DFT results

1. CuIn3Se5 in P1: DFT-r2SCAN λ (r2SCAN, 0.05 holes/atom) 0.271, ω_log (r2SCAN, 0.05 holes/atom) 7.9 meV, T_c (anisotropic, r2SCAN, 0.05 holes/atom) 0.0 K, superconducting T_c at 0.05 holes/atom (r2SCAN) 0.0 K